Al2Zn4Y3 in C2/m, No. 12 by r2SCAN -> L* (CIELAB colour) 73, color coordinate a* 7, color parameter b* 11, CIELAB chroma 13
Al5Cr2Hf in I4/mmm, No. 139 by r2SCAN -> L* (CIELAB colour) 79, color coordinate a* -2, color parameter b* 2, CIELAB chroma 2
GaFe6Mn in P-6m2, No. 187 by r2SCAN -> L* (CIELAB colour) 82, color coordinate a* -1, color parameter b* 1, CIELAB chroma 1
InAgCs2At6 in Fm-3m, No. 225 by r2SCAN+rVV10 -> L* (CIELAB colour) 45, color coordinate a* 6, color parameter b* -9, CIELAB chroma 11
Zn2TcZr3 in P4/mmm, No. 123 by r2SCAN -> L* (CIELAB colour) 78, color coordinate a* 0.00, color parameter b* 1, CIELAB chroma 1
Zn6PtNi5 in Cmmm, No. 65 by r2SCAN -> L* (CIELAB colour) 80, color coordinate a* -1, color parameter b* 11, CIELAB chroma 11
PbAg2Rb3Cl9 in P-3m1, No. 164 by r2SCAN+rVV10 -> L* (CIELAB colour) 29, color coordinate a* 34, color parameter b* 13, CIELAB chroma 36
SnPtGe in F-43m, No. 216 by r2SCAN -> L* (CIELAB colour) 78, color coordinate a* 0.00, color parameter b* -5, CIELAB chroma 5